With r2SCAN, we obtain for TiFeCo2 [Fm-3m, No. 225] a density of 7.46 g/cm³, an energy above competing phases of 7 meV/atom, a cohesive energy of 5.01 eV/atom and a states at Fermi level of 0.46 per eV per atom.